Computed values

According to hybrid DFT (HSE06), La on Ge's site in La3CuGeSe7 (P63) has a trap level Et − Ev (+1/−1) of 0.45 eV and a trap depth Ec − Et (+1/−1) of 1.69 eV.

At the DFT (r2SCAN) level, a defect pair of a Be-on-Ga substitution and the F interstitial (Be_{Ga}–F_{i}) in α-GaN (remark: Be_Ga–F_i can rearrange into a lower defect) shows an acceptor ionization energy (0/−1) of 0.91 eV and a trap level Et − Ev (−1/−2) of 1.69 eV.

At the hybrid DFT (HSE06) level, Al on Zn's site in MgZn3Se4 (I-42m) (site 2b at 0 0 0.5) shows a trap level Et − Ev (+1/0) of 2.65 eV and a donor ionization energy (+1/0) of 0.03 eV.

At the hybrid DFT (HSE06) level, a F-on-S substitution (F_{S}) in Ba2HfS2Se2 (No. 139) shows a trap level Et − Ev (+1/0) of 1.41 eV and a donor ionization energy (+1/0) of 0.00 eV.

According to DD-RSH-CAM, a Sc interstitial (Sc_{i}) in spinel O4Sc2Zn (remark: further charges may be stable) has a trap level Et − Ev (+3/+2) of 5.72 eV and a trap depth Ec − Et (+3/+2) of 0.69 eV.

At the r2SCAN with HSE06 band edges level, a Sr monovacancy (V_{Sr}) in Mo2N7Sr5 (No. 2) (crystallographic site 2i, (x, y, z) = (0.1, 0.21, 0.42)) (remark: further charges may be stable) shows a trap level Et − Ev (−1/−2) of 1.00 eV and a trap depth Ec − Et (−1/−2) of 1.08 eV.

At the r2SCAN+rVV10 with HSE06 band edges level, a vanadium-on-W substitution in F4OW (No. 79) shows a trap level Et − Ev (+1/0) of 1.42 eV, a donor ionization energy (+1/0) of 4.86 eV, an acceptor ionization energy (0/−1) of 2.48 eV and a trap depth Ec − Et (0/−1) of 3.80 eV.

According to DFT (r2SCAN), S on O's site next to Sn on Ga's site in beta-Ga2O3 (C2/m) (remark: S_O–Sn_Ga(+5) may not be converged) has a trap level Et − Ev (+5/+3) of -0.15 eV.

According to PBE0, a defect pair of a Lu-on-Hf substitution and an O monovacancy (Lu_{Hf}–V_{O}) in monoclinic HfO2 has a trap level Et − Ev (+1/0) of 4.28 eV, an acceptor ionization energy (0/−1) of 4.90 eV and a trap level Et − Ev (−1/−2) of 5.99 eV.

At the r2SCAN with HSE06 band edges level, F on O's site in Cd2P6O17 (P21/c) (site 4e at 0.27 0.01 0.34) (remark: By its imaginary polar vibration the perfect crystal would distort at 0 K, and these numbers are for the undistorted form) shows a trap level Et − Ev (+1/−1) of 4.17 eV and a trap depth Ec − Et (+1/−1) of 2.27 eV.

According to r2SCAN with HSE06 band edges, P on S's site in AgTaS3 (Cmcm) (site 8f at 0 0.33 0.57) (remark: further charges may be stable) has a trap level Et − Ev (+1/−1) of 0.33 eV and a trap depth Ec − Et (+1/−1) of 0.05 eV.

At the r2SCAN+rVV10 with HSE06 band edges level, antisite W on the S sublattice (W_{S}) in S2W (No. 187) (2h site at (1/3, 2/3, 0.08)) shows a trap level Et − Ev (+1/0) of 0.80 eV and a donor ionization energy (+1/0) of 0.88 eV.

At the hybrid DFT (HSE06) level, a defect pair of a C-on-O substitution and a C-on-O substitution (C_{O}–C_{O}) in alpha-Al2O3 (remark: a level of C_O–C_O may be missing) shows a trap level Et − Ev (+2/+1) of 3.58 eV, a trap depth Ec − Et (+2/+1) of 4.53 eV, a trap level Et − Ev (+1/0) of 4.10 eV, a donor ionization energy (+1/0) of 4.00 eV, an acceptor ionization energy (0/−1) of 4.80 eV and a trap depth Ec − Et (0/−1) of 3.31 eV.

According to hybrid DFT (HSE06), an O-on-Sb substitution (O_{Sb}) in RbSb2 (No. 12) (crystallographic site 4i, (x, y, z) = (0.43, 0, 0.18)) (remark: further charges may be stable) has a trap level Et − Ev (+1/−1) of 0.10 eV and a trap depth Ec − Et (+1/−1) of 0.79 eV.

According to hybrid DFT (HSE06), interstitial O in amorphous ZrO2 (mean over sites) (remark: this method failed its lab check; a learned potential made the glass) has a trap level Et − Ev (+1/0) of 1.28 eV, a donor ionization energy (+1/0) of 3.93 eV, an acceptor ionization energy (0/−1) of 2.41 eV, a trap depth Ec − Et (0/−1) of 2.80 eV, a trap level Et − Ev (−1/−2) of 1.43 eV and a trap depth Ec − Et (−1/−2) of 3.78 eV.

At the hybrid DFT (HSE06) level, interstitial Ag in amorphous La2O3 (mean over sites) (remark: this method failed its lab check; a learned potential made the glass) shows a trap level Et − Ev (+3/+2) of 1.42 eV, a trap depth Ec − Et (+3/+2) of 3.33 eV, a trap level Et − Ev (+2/+1) of 0.86 eV, a trap depth Ec − Et (+2/+1) of 3.89 eV, a trap level Et − Ev (+1/0) of 3.24 eV and a donor ionization energy (+1/0) of 1.51 eV.

According to r2SCAN with HSE06 band edges, a S monovacancy (V_{S}) in CuInS3Sr (No. 11) (site multiplicity 2, Wyckoff letter e, coordinates 0.78 0.25 0.47) has a trap level Et − Ev (+2/0) of 0.54 eV and a trap depth Ec − Et (+2/0) of 1.13 eV.

At the r2SCAN+rVV10 with HSE06 band edges level, an Al-on-Mg substitution (Al_{Mg}) in Cd2MgTe4Zn (No. 82) shows a trap level Et − Ev (+1/0) of 2.12 eV and a donor ionization energy (+1/0) of 0.02 eV.

According to r2SCAN+rVV10 with HSE06 band edges, a Dy-on-Sr substitution (Dy_{Sr}) in BiPSr2Zn (No. 11) (site multiplicity 2, Wyckoff letter e, coordinates 0.23 0.25 0.97) (remark: 4f levels left out) has a trap level Et − Ev (+1/0) of 0.67 eV and a donor ionization energy (+1/0) of 0.17 eV.

At the r2SCAN+rVV10 with HSE06 band edges level, a Sr-on-K substitution (Sr_{K}) in AuK2P (No. 63) shows a trap level Et − Ev (+1/0) of 1.46 eV and a donor ionization energy (+1/0) of 0.03 eV.

At the hybrid DFT (HSE06) level, a F monovacancy (V_{F}) in AlBBaF2O3 (No. 190) (remark: further charges may be stable) shows a trap level Et − Ev (+1/0) of 6.06 eV, a donor ionization energy (+1/0) of 2.24 eV, an acceptor ionization energy (0/−1) of 6.38 eV and a trap depth Ec − Et (0/−1) of 1.92 eV.

At the r2SCAN with HSE06 band edges level, Al on Hf's site in Sr7Hf(BO3)6 (R-3) (remark: further charges may be stable) shows an acceptor ionization energy (0/−1) of 1.69 eV and a trap depth Ec − Et (0/−1) of 4.44 eV.

According to hybrid DFT (HSE06), antisite W on the Sc sublattice (W_{Sc}) in orthorhombic O12Sc2W3 has a trap level Et − Ev (+3/+2) of 1.86 eV, a trap depth Ec − Et (+3/+2) of 3.89 eV, a trap level Et − Ev (+2/+1) of 2.83 eV, a trap depth Ec − Et (+2/+1) of 2.92 eV, a trap level Et − Ev (+1/0) of 3.76 eV and a donor ionization energy (+1/0) of 1.98 eV.

According to DD-RSH-CAM, antisite Sn on the S sublattice (Sn_{S}) in S4SnSr2 (No. 40) (multiplicity 8, Wyckoff letter c, fractional position 0.05, 0.27, 0.16) (remark: further charges may be stable) has a trap level Et − Ev (+4/+3) of 0.28 eV, a trap depth Ec − Et (+4/+3) of 4.03 eV, a trap level Et − Ev (+3/+2) of 1.03 eV, a trap depth Ec − Et (+3/+2) of 3.29 eV, a trap level Et − Ev (+2/0) of 2.70 eV and a trap depth Ec − Et (+2/0) of 1.61 eV.